LAK gives double perovskite AgCl6Cs2Sb a conventional cell volume (Z = 4) of 1257 Å³.
DFT-PBE gives Fe3Al (Fm-3m) a cell volume (16 atoms) of 189.1 Å³.